First-principles data

Compound & Symmetry & Method & Atomic volume [A^3/atom] \\
\hline
Ba$_{6}$Sr$_{7}$ & No. 166 & r2SCAN meta-GGA & 65.0 \\